{"compound": "monoclinic CuAsF5", "space_group": "C2/c, No. 15", "method": "r²SCAN+rVV10 and HSE06", "position of the strongest infrared absorption band [cm^-1]": 212, "intensity of the strongest IR band [km/mol]": 544, "summed IR intensity ΣI_IR [km/mol]": 2019, "highest longitudinal-optic (LO) polar mode frequency [cm^-1]": 688}
{"compound": "triclinic ZnAl2TeSe3", "space_group": "P1, No. 1", "method": "r²SCAN+rVV10 and r²SCAN", "position of the strongest infrared absorption band [cm^-1]": 308, "intensity of the strongest IR band [km/mol]": 508, "summed IR intensity ΣI_IR [km/mol]": 2043, "highest longitudinal-optic (LO) polar mode frequency [cm^-1]": 388}
{"compound": "LiMo2O5(AsO4)", "space_group": "Pmmn", "method": "r2SCAN", "position of the strongest infrared absorption band [cm^-1]": 619, "intensity of the strongest IR band [km/mol]": 2076, "summed IR intensity ΣI_IR [km/mol]": 10486, "highest longitudinal-optic (LO) polar mode frequency [cm^-1]": 1041}
{"compound": "monoclinic KNdSiS4", "space_group": "P2_1, No. 4", "method": "r²SCAN+rVV10 and r²SCAN", "position of the strongest infrared absorption band [cm^-1]": 567, "intensity of the strongest IR band [km/mol]": 503, "summed IR intensity ΣI_IR [km/mol]": 2224, "highest longitudinal-optic (LO) polar mode frequency [cm^-1]": 596}
{"compound": "monoclinic Ca2ScSbO6", "space_group": "C2/m, No. 12", "method": "r2SCAN", "position of the strongest infrared absorption band [cm^-1]": 631, "intensity of the strongest IR band [km/mol]": 1170, "summed IR intensity ΣI_IR [km/mol]": 9058, "highest longitudinal-optic (LO) polar mode frequency [cm^-1]": 784}
{"compound": "orthorhombic Y4O4S3", "space_group": "Amm2, No. 38", "method": "r2SCAN", "position of the strongest infrared absorption band [cm^-1]": 366, "intensity of the strongest IR band [km/mol]": 2189, "summed IR intensity ΣI_IR [km/mol]": 8139, "highest longitudinal-optic (LO) polar mode frequency [cm^-1]": 572}
{"compound": "monoclinic Ca2Sb2S5", "space_group": "P2_1/c, No. 14", "method": "r²SCAN+rVV10 and r²SCAN", "position of the strongest infrared absorption band [cm^-1]": 240, "intensity of the strongest IR band [km/mol]": 702, "summed IR intensity ΣI_IR [km/mol]": 4236, "highest longitudinal-optic (LO) polar mode frequency [cm^-1]": 355}
{"compound": "hexagonal AlSe (aluminum monoselenide)", "space_group": "P-6m2, No. 187", "method": "r²SCAN+rVV10 and r²SCAN", "position of the strongest infrared absorption band [cm^-1]": 298, "intensity of the strongest IR band [km/mol]": 341, "summed IR intensity ΣI_IR [km/mol]": 466, "highest longitudinal-optic (LO) polar mode frequency [cm^-1]": 350}
{"compound": "rhombohedral Li3In2(PO4)3 (lithium indium phosphate)", "space_group": "R-3, No. 148", "method": "r2SCAN", "position of the strongest infrared absorption band [cm^-1]": 1029, "intensity of the strongest IR band [km/mol]": 1953, "summed IR intensity ΣI_IR [km/mol]": 13281, "highest longitudinal-optic (LO) polar mode frequency [cm^-1]": 1282}
{"compound": "hexagonal Hg4OF6", "space_group": "P6_3mc, No. 186", "method": "r2SCAN", "position of the strongest infrared absorption band [cm^-1]": 378, "intensity of the strongest IR band [km/mol]": 594, "summed IR intensity ΣI_IR [km/mol]": 3163, "highest longitudinal-optic (LO) polar mode frequency [cm^-1]": 520}
{"compound": "CsTmSiS4", "space_group": "P212121", "method": "r²SCAN+rVV10 and r²SCAN", "position of the strongest infrared absorption band [cm^-1]": 552, "intensity of the strongest IR band [km/mol]": 409, "summed IR intensity ΣI_IR [km/mol]": 2140, "highest longitudinal-optic (LO) polar mode frequency [cm^-1]": 589}
{"compound": "layered perovskite KLaTiO4", "method": "r2SCAN", "position of the strongest infrared absorption band [cm^-1]": 307, "intensity of the strongest IR band [km/mol]": 2817, "summed IR intensity ΣI_IR [km/mol]": 7385, "highest longitudinal-optic (LO) polar mode frequency [cm^-1]": 887}
{"compound": "tetragonal CaCuO2", "space_group": "P4/mmm, No. 123", "method": "PBEsol+U", "position of the strongest infrared absorption band [cm^-1]": 601, "intensity of the strongest IR band [km/mol]": 1380, "summed IR intensity ΣI_IR [km/mol]": 2638, "highest longitudinal-optic (LO) polar mode frequency [cm^-1]": 662}